Simulation summary

Ti2NiB2 in Cmmm | r2SCAN+rVV10, from the Fermi surface | mean plasma frequency: 4.12 eV
Mn$_6$Co$_5$Ge in #65 | r2SCAN, from the Fermi surface | mean plasma frequency: 3.12 eV
ScPo in #194 | r2SCAN, from the Fermi surface | mean plasma frequency: 2.76 eV
Mg$_2$Co$_3$Si in #166 | r2SCAN, from the Fermi surface | mean plasma frequency: 3.07 eV